With GGA-PBEsol, we obtain for K₂TiBr₄I₂ (C2/m, monoclinic) a cell volume of 597.6 Å³ and a number of atoms in the cell of 18.